First-principles data

| formula | space group | method | wavenumber of the lowest-lying optical phonon at the Brillouin zone centre (negative if imaginary) [cm⁻¹] |
|---|---|---|---|
| Ag2Zn3Ga3 | R32 | HSE06 | 53.06 |
| SrTiF5 | C2/c | HSE06 | 50.08 |